{"formula": "NbRhSn", "sg": "F-43m", "xc": "the RPA on a second structure type (on r²SCAN's orbitals)", "random phase approximation (RPA) energy difference, ZrBeSi prototype minus this structure [meV atom⁻¹]": 111, "absolute RPA energy difference relative to the ZrBeSi-type structure [meV atom⁻¹]": 111}